First-principles data

PW91 predicts that hexagonal diamond Si has an energy relative to the diamond cubic phase of 11.53 meV per atom.